First-principles data

According to r2SCAN+rVV10, PdGeSe (F-43m) has a total spin moment per formula unit of 0.00 μB.

According to LDA, Hf2MoTiO8 (C222) (remark: another spin order may be lower) has a total spin moment per formula unit of 1.66 μB.

At the r2SCAN level, Be<sub>2</sub>SiON<sub>2</sub> (P6<sub>3</sub>mc) shows a total spin moment per formula unit of 0.00 μB.

At the PBE level, chromium monoarsenide (P6<sub>3</sub>/mmc) (remark: other calculations of this phase find no net moment) shows a total spin moment per formula unit of 2.45 μB.

At the HSE06 level, Ni<sub>2</sub>V<sub>4</sub>O<sub>9</sub> (P-1) (remark: the magnetic order is undecided) shows a total spin moment per formula unit of 2.00 μB.

According to r2SCAN, BaSrSi<sub>4</sub> (I-4m2) has a total spin moment per formula unit of 0.00 μB.

According to r2SCAN, thiospinel NiRh<sub>2</sub>S<sub>4</sub> has a total spin moment per formula unit of 0.00 μB.

According to r2SCAN+rVV10, La<sub>4</sub>N<sub>2</sub>Cl (R-3m) has a total spin moment per formula unit of 0.00 μB.